According to G0W0 from r²SCAN, Bi2YSe4 (space group #166) (start: r²SCAN) has a G0W0 quasiparticle lifetime of electrons 2 eV above the Fermi level of 1.8 fs, a single-shot GW inelastic MFP of excited electrons at 2 eV of 0.6 nm, a G0W0 hole lifetime at 2 eV of 11.0 fs, an inelastic mean free path (IMFP) of 2 eV holes from G₀W₀ of 2.9 nm and a single-shot GW inelastic MFP of excited electrons at 5 eV of 0.8 nm.